[DFT-r2SCAN] Y2CoAl4Si2 in I4/mmm, tetragonal: mean Bader charge on yttrium atoms = 1.53 e, mean Bader charge on cobalt atoms = -4.47 e, mean Bader charge on aluminum atoms = 1.54 e, mean Bader charge on silicon atoms = -2.37 e
[DFT-r2SCAN] Ni8Ru in I4/mmm: optical dielectric constant (real part, 633 nm) = -15, imaginary part of the relative permittivity at 633 nm = 27
[r2SCAN+U] Ra2GdUO6 in Fm-3m: maximum oxygen nuclear quadrupole resonance (NQR) frequency = 0.266 MHz
[DFT-r2SCAN] Pt5Au in C2/m, monoclinic: mean atomic volume = 15.6 A^3/atom
[r2SCAN+rVV10] C6H12CuN2O8 in Fdd2, orthorhombic: modulus of the copper nuclear quadrupole coupling e²Qq/h = 78.4 MHz, maximum copper nuclear quadrupole resonance (NQR) frequency = 39.3 MHz
[r2SCAN with HSE06 band edges] Mg5SeS4 in I4/mmm, tetragonal, magnesium vacancy defect, 2a site (0, 0, 0), most favorable growth conditions for the defect: defect formation energy E^f for a mid-gap Fermi level = 0.40 eV
[DFT-r2SCAN] MnPd7 in Fm-3m, cubic: max. atomic moment = 4.27 μB, saturation magnetic polarisation J_s = 0.63 T, magnetic energy difference ΔE = E_other − E_FM (lowest-energy other order) = 28 meV per magnetic atom
[PBEsol+SOC] CuBi2MnO6 in C2/m, monoclinic (remark: not the ground state): total magnetic moment per atom = 0.39 μ_B/atom
[r2SCAN+rVV10] glassy Al–Ca–P–O (21.5 at.% Al, 10.2 at.% Ca, 7.4 at.% P and 60.9 at.% O) (remark: a learned potential made the glass): density ρ = 2.93 g/cm3
[r2SCAN+rVV10] FrK2Au3Bi2 in R-3m, rhombohedral: m_e* in the ab plane = 0.16 m_0, electron m* (∥ c) = 0.50 m_0
[RPBE] Th2SbTe in R-3m, rhombohedral, (10-14) slab: non-dissociative N2 adsorption energy with the RPBE functional = -0.20 eV
[r2SCAN + SOC] AgCuHgSnS4 in I-4, tetragonal (remark: The undoped crystal's own electrons and holes change the coefficient by 10 μV/K or more up to 10¹⁹ per cm³ at 300 K, up to 10²⁰ at 600 K and up to 10²⁰ at 900 K, and the second set's often at heavier doping and lower temperature too. Those values, of which some even have their sign reversed, hang on the gap, and on giving electrons and holes the same relaxation time. r2SCAN usually makes a gap too narrow. HSE06 gives these bands a gap of 0.72 eV): a-axis Seebeck coefficient α_a (undoped, T = 300 K) = -71 μV/K, a-axis Seebeck coefficient α_a (undoped, T = 600 K) = -57 μV/K, a-axis Seebeck coefficient α_a (undoped, T = 900 K) = -50 μV/K, intrinsic Seebeck coefficient along the c axis at 300 K = -77 μV/K, intrinsic Seebeck coefficient along the c axis at 600 K = -65 μV/K, intrinsic Seebeck coefficient along the c axis at 900 K = -59 μV/K